With r2SCAN, we obtain for V<sub>5</sub>GaC<sub>2</sub> (Amm2) a unit-cell volume (16 atoms) of 188.8 Å³.
With r2SCAN, we obtain for osmium sesquisilicide (Os<sub>2</sub>Si<sub>3</sub>) (Pbcn) a unit-cell volume of 560.4 Å³, a number of atoms in the cell of 40 and a volume per atom of 14.01 Å³.
Calculations on L12 scandium trialuminide with PBEsol yield a unit-cell volume of 67.38 Å³ and a number of formula units Z of 1.
With r2SCAN, we obtain for Sr<sub>4</sub>Tc<sub>5</sub>O<sub>15</sub> (P4/m) a unit-cell volume (Z = 1) of 300.5 Å³ and a volume per atom of 12.52 Å³.
Calculations on AgF2 (Immm) with r²SCAN+D3(BJ) yield a unit-cell volume of 82.44 Å³, a number of formula units Z of 2 and a volume per atom of 13.74 Å³.
With PBE+U, we obtain for yttrium orthoscandate (YScO<sub>3</sub>) (Pm-3m) a unit-cell volume of 64.52 Å³ and a number of formula units Z of 1.
With HSE06, we obtain for Y<sub>6</sub>Zn<sub>3</sub>Si<sub>2</sub>Ge (C2/m) a unit-cell volume of 530.7 Å³ and a number of formula units Z of 2.
With PBEsol, we obtain for stannous telluride (SnTe) (R3m) a unit-cell volume (hexagonal axes) of 185.4 Å³ and a number of formula units Z of 3.
With PBEsol, we obtain for VIrPd (P6<sub>3</sub>/mmc) a unit-cell volume (6 atoms) of 83.01 Å³.
With PET-OMat-S (machine-learned potential), we obtain for HfWO4 (P4/mmm) a unit-cell volume (6 atoms) of 65.02 Å³ and a volume per atom of 10.84 Å³.
Calculations on CaMg<sub>3</sub>Ti<sub>4</sub>N<sub>8</sub> (P1) with PET-MAD-S 1.6 (machine-learned potential) yield a unit-cell volume (16 atoms) of 206.9 Å³.
With r²SCAN+rVV10, we obtain for Y2ICl2 (C2/m) a unit-cell volume of 576.4 Å³ and a number of atoms in the cell of 20.